Ag2SrSi2 (space group I4/mmm, no. 139)
functional: r²SCAN
cell volume V: 202.1 Å³
number of atoms in the cell: 10

ZnLiNaTe2 (space group I-4m2, no. 119)
functional: PET-OMAD-S (machine-learned potential)
volume of the unit cell (10 atoms): 257.0 Å³